First-principles data

At the DFT-r2SCAN level, Sr13Ca3 (space group Amm2) shows an E$_{hull}$ of 16 meV atom⁻¹, an atomization energy per atom of 1.84 eV/atom and a crystal density of 2.41 g/cc.

At the DFT-r2SCAN level, hcp Pr shows an E$_{hull}$ of 26 meV atom⁻¹ and a crystal density of 6.25 g/cc. Experimentally, Pr (hexagonal, P63/mmc) has a density of 6.773 g/cm³.

At the r2SCAN+U level, alpha-MnSO$_{4}$ shows an E$_{hull}$ of 0.0 meV atom⁻¹ and a crystal density of 3.44 g/cc. In experiments on MnSO4 (Cmcm), the density is 3.47 g/cm³ (α, X-ray density, from lattice constants).

At the DFT-r2SCAN level, Li$_{3}$SmS$_{3}$ (space group R$\bar{3}$) (remark: 4f levels left out) shows an E$_{hull}$ of 13 meV atom⁻¹ and a crystal density of 3.16 g/cc.